Calculated properties

Task: estimate the r2SCAN meta-GGA result for the 99Ru Mössbauer spectrum of RuCo2Zr6 [Immm].
Answer: mean isomer shift against Ru metal 0.05 mm/s

Q: What does r2SCAN meta-GGA give for the 99Ru Mössbauer spectrum of Ru7Ca2O18 [P-1]?
A: The mean isomer shift against Ru metal is -0.08 mm/s.